Calculated properties

Ta2WMo (P4/mmm) by PBEsol+DMFT → Sommerfeld constant 6.836 mJ/(mol K²)
tetragonal FeCo4Al5 (P4/mmm, no. 123) by PBEsol+DMFT → Sommerfeld constant 14.79 mJ/(mol K²)
tetragonal Co4Pt5In (P4/mmm, no. 123) by PBEsol+DMFT → Sommerfeld constant 207.6 mJ/(mol K²)
cubic TaCoNiAl (F-43m, no. 216) by PBEsol+DMFT → Sommerfeld constant 12.592 mJ/(mol K²)
CaNiO3 (I4/mcm), (100) surface, 7.6 Å film by PBEsol+DMFT → Sommerfeld constant 4.970 mJ/(mol K²)
orthorhombic VSnS3Se (Ima2, no. 46) by PBEsol+DMFT → Sommerfeld constant 23.940 mJ/(mol K²)
Ti2Fe2RhPdAl2 (P-4m2) by PBEsol+DMFT → Sommerfeld constant 14.464 mJ/(mol K²)
tetragonal NiSbO4 (I4_1md, no. 109) by PBEsol+DMFT → Sommerfeld constant 25.884 mJ/(mol K²)
tetragonal Sc3RuPt2 (P4/mmm, no. 123) by PBEsol+DMFT → Sommerfeld constant 5.484 mJ/(mol K²)
trigonal NiCu2 (P-3m1, no. 164) by PBEsol+DMFT → Sommerfeld constant 7.401 mJ/(mol K²)
hexagonal MgNiP (P6_3/mmc, no. 194) by PBEsol+DMFT → Sommerfeld constant 4.629 mJ/(mol K²)
tetragonal CaCo2SiP (I4mm, no. 107) by PBEsol+DMFT → Sommerfeld constant 10.610 mJ/(mol K²)
trigonal Ir2Ni (P-3m1, no. 164) by PBEsol+DMFT → Sommerfeld constant 10.641 mJ/(mol K²)
cubic Ti3Pb (Pm-3m, no. 221) by PBEsol+DMFT → Sommerfeld constant 20.192 mJ/(mol K²)
tetragonal BaRuNiAs2 (I-4m2, no. 119) by PBEsol+DMFT → Sommerfeld constant 15.410 mJ/(mol K²)
Ti2Fe2Ir2SnAl (P-4m2), -2% uniaxial strain along [110] by PBEsol+DMFT → Sommerfeld constant 25.040 mJ/(mol K²)
tetragonal Ti2MoNi (P4/mmm, no. 123) by PBEsol+DMFT → Sommerfeld constant 10.348 mJ/(mol K²)
trigonal PbRu2O6 (P-31m, no. 162) by PBEsol+DMFT → Sommerfeld constant 15.975 mJ/(mol K²)
orthorhombic Ta2WVS8 (Imm2, no. 44) by PBEsol+DMFT → Sommerfeld constant 18.79 mJ/(mol K²)
trigonal Ir4NiCu5 (P3m1, no. 156) by PBEsol+DMFT → Sommerfeld constant 25.55 mJ/(mol K²)
rhombohedral PdNi3 (R-3m, no. 166) by PBEsol+DMFT → Sommerfeld constant 96.72 mJ/(mol K²)
L10 CoPt (P4/mmm) by PBEsol+DMFT → Sommerfeld constant 43.60 mJ/(mol K²)
orthorhombic MnV2B4 (Immm, no. 71), at the lattice parameters of MnFe2B4 by PBEsol+DMFT → Sommerfeld constant 32.760 mJ/(mol K²)
orthorhombic NiCuAl (Imma, no. 74) by PBEsol+DMFT → Sommerfeld constant 4.812 mJ/(mol K²)
tetragonal RuNi8 (I4/mmm, no. 139) by PBEsol+DMFT → Sommerfeld constant 86.733 mJ/(mol K²)
triclinic ordered Ta0.75Nb0.25SbO (P1, no. 1) by PBEsol+DMFT → Sommerfeld constant 2.994 mJ/(mol K²)
orthorhombic SrRu2Ge2 (Fddd, no. 70) by PBEsol+DMFT → Sommerfeld constant 3.065 mJ/(mol K²)
W2Mo2Ir3Pt (Cmm2) by PBEsol+DMFT → Sommerfeld constant 10.336 mJ/(mol K²)
rhombohedral Y2RuCo3 (R-3m, no. 166), at the lattice parameters of Sc2RuCo3 by PBEsol+DMFT → Sommerfeld constant 27.078 mJ/(mol K²)
orthorhombic LaNi (Cmcm, no. 63) by PBEsol+DMFT → Sommerfeld constant 4.114 mJ/(mol K²); vs experimental value: Sommerfeld coefficient = 5 mJ/(mol K²)
trigonal W2VSe4Te2 (P3m1, no. 156) by PBEsol+DMFT → Sommerfeld constant 25.317 mJ/(mol K²)
trigonal dititanium carbide (Ti2C) (P-31m, no. 162) by PBEsol+DMFT → Sommerfeld constant 12.126 mJ/(mol K²)